Computed values

* tetragonal BaO2(001)/orthorhombic Ta3N5(110) junction: r2SCAN+rVV10 with HSE06 band edges valence band lineup (film measured from the substrate) -0.61 eV, conduction band lineup (film measured from the substrate) 1.01 eV
* rhombohedral Y2Ba9Si6O24 [R-3]: DFT (r2SCAN) EFG tensor eigenvalue V_zz for Y -2.41 ×10²¹ V/m², Y-site field-gradient asymmetry parameter 0.00, EFG tensor eigenvalue V_zz for Si -2.84 ×10²¹ V/m², Si-site field-gradient asymmetry parameter 0.43
* triclinic Co2MgBaF8 [P-1]: hybrid DFT (HSE06) computed minimum direct band gap 4.86 eV
* YMg5Pt2 [Immm]: DFT (r2SCAN) L* value 86, CIELAB a* 1, CIELAB b* 3, chroma (C*_ab) 4